Simulation summary

Within r2SCANh, Ba<sub>2</sub>PbTiO<sub>6</sub> [Fm-3m] is found to have a volume of the conventional unit cell (Z = 4) of 559.2 Å³.

Sc<sub>2</sub>Ge<sub>2</sub>S<sub>5</sub> [P-3m1] was studied in r2SCAN+rVV10, where its volume of the conventional unit cell (9 atoms) equals 186.1 Å³ and its volume per atom equals 20.68 Å³.

Within r2SCAN+rVV10, Tb<sub>7</sub>RhBr<sub>12</sub> [R-3] is found to have a volume of the conventional unit cell (hexagonal axes, Z = 3) of 1853 Å³ and a volume per atom of 30.89 Å³.

Cu2Al2SeS3 [C2] was studied in GGA-PBEsol, where its volume of the conventional unit cell equals 300.7 Å³ and its number of atoms in the cell equals 16.

Within r2SCAN+rVV10, CaNbO<sub>3</sub> [Pnma] is found to have a volume of the conventional unit cell (Z = 4) of 242.6 Å³.

ZnP<sub>3</sub> [R-3m] was studied in r²SCAN, where its volume of the conventional unit cell (hexagonal axes) equals 413.5 Å³ and its number of atoms in the cell equals 24.

LuCuTeSe [P3m1] was studied in r²SCAN, where its volume of the conventional unit cell equals 97.68 Å³ and its number of formula units Z equals 1.

Within r²SCAN, BeZn2Te3 [Cc] is found to have a volume of the conventional unit cell (24 atoms) of 634.5 Å³.

Within SOGGA, Sr2CaS3 [P-3m1] is found to have a volume of the conventional unit cell of 150.2 Å³, a number of atoms in the cell of 6 and a volume per atom of 25.03 Å³.

PdTeBr<sub>2</sub> [P-1] was studied in HSE06+D3, where its volume of the conventional unit cell equals 209.9 Å³ and its number of atoms in the cell equals 8.

Within r2SCAN+rVV10, Cd<sub>4</sub>MnSe<sub>2</sub>Te<sub>3</sub> [Imm2] (remark: not the ground state) is found to have a volume of the conventional unit cell of 627.6 Å³ and a number of formula units Z of 2.

Sc3Pd [Immm] was studied in PET-OMat-S (machine-learned potential), where its volume of the conventional unit cell equals 169.6 Å³ and its number of atoms in the cell equals 8.

Within r²SCAN, Sc3Mn2Ga6 [Pnma] is found to have a volume of the conventional unit cell (Z = 4) of 738.3 Å³.

Within SevenNet-l3i5 (machine-learned potential), ZrTiO<sub>4</sub> [P-4m2] is found to have a volume of the conventional unit cell (6 atoms) of 65.61 Å³.

Within r²SCAN, Nb4Mn2FeBe6 [R-3m] is found to have a volume of the conventional unit cell (hexagonal axes, Z = 3) of 478.9 Å³.

YMgSb [I4/mmm] was studied in r2SCAN+rVV10, where its volume of the conventional unit cell (Z = 4) equals 297.1 Å³ and its volume per atom equals 24.76 Å³.